DFT results

r2SCAN meta-GGA predicts that β-Ga2O3 in C2/m has a volume of the conventional unit cell (Z = 4) of 210.0 Å³.
DFT (PBEsol) gives the niobium telluride Nb₂Te₃ in No. 12 a unit cell volume (Z = 4) of 469.3 Å³ and a volume per atom of 23.47 Å³.
r2SCAN meta-GGA predicts that Hg₃MgSeTe₃ in No. 1 has a unit cell volume of 268.8 Å³ and a number of atoms in the cell of 8.
r2SCAN meta-GGA gives intermetallic Mn₉Cu₂Al₅ in No. 139 a volume of the conventional unit cell (32 atoms) of 441.9 Å³.